YCu<sub>2</sub>O<sub>4</sub> (I4<sub>1</sub>/a), (110) face, terminated by a half-occupied layer of Y over O, from the bulk band edges | r2SCAN | surface electron affinity 4.18 eV
CoNiSn<sub>6</sub> (R-3) | r2SCAN | density of states within about 0.2 eV of the Fermi level 0.565 states/eV per atom
ZnCrSiO<sub>5</sub> (P-1) | r2SCAN+U | formation energy -2.31 eV per atom
LiSr2AuO4 (P4/mmm), -1% biaxial strain in the (001) plane | r2SCAN | hole mass (harmonic mean over directions) 1.324 m_e | energy relative to the unstrained cell 2.834 meV/atom | mean in-plane stress, positive in tension -3.005 GPa
Rh2Pt9Au (P4/mmm) | r2SCAN | sizes of spin moments (with spin-orbit coupling, Rh) 0.77 μB | net spin moment (with spin-orbit coupling) 3.89 μB per formula unit
Al<sub>2</sub>O<sub>3</sub>(01-12) (R-3c) with a SrCaSn(100) (Pnma) overlayer | r2SCAN+rVV10 | work of separation 0.977 J/m² | shortest distance across 2.40 Å | interface dipole -0.580 eV
TaCo<sub>3</sub> (I4/mmm) | r2SCAN | mean interband ε2 from 800 to 2500 nm 37
Ti3Ni2Si4 (C2/m) | MACE-MPA-0 (machine-learned potential) | bulk modulus 146 GPa
Sr<sub>2</sub>CoTiO<sub>6</sub> (Fm-3m) | r2SCAN+U | mean Bader charge (Sr) 1.62 e | mean Bader charge (Co) 1.73 e | mean Bader charge (Ti) 2.34 e | mean Bader charge (O) -1.22 e
TaNbV4 (F-43m) | r2SCAN (remark: metallic, and in good metals electrons carry most of the heat) | electronic thermal conductivity by Wiedemann Franz at 300 K (PBEsol) 7.9 W/(m K) | bulk over shear modulus 8.79 | longitudinal sound speed 5.14 km/s | transverse sound speed 1.62 km/s | mean sound speed 1.84 km/s | Debye temperature 222 K | minimum lattice thermal conductivity 0.77 W/(m K)
orthorhombic TiReO4 (Cmmm, no. 65) | r2SCAN | largest atomic moment 0.87 μB | magnetisation 0.00 T | size of the spin polarisation at Fermi level 0.00 % | lead of parallel spins over the best other order -239.2 meV per magnetic atom
In<sub>3</sub>Nb<sub>4</sub>O<sub>8</sub> (P-6m2) | r2SCAN+rVV10 | density 6.49 g/cm³ | cohesive energy 6.01 eV/atom | states at Fermi level 0.335 per eV per atom